DFT results

When the CaPtO3 (110)/InP (110) interface is calculated with r²SCAN+rVV10, the work of separation W_sep is 2.08 J m⁻², the smallest cross-interface atomic separation is 1.62 Å and the dipole potential step across the interface is 1.30 eV.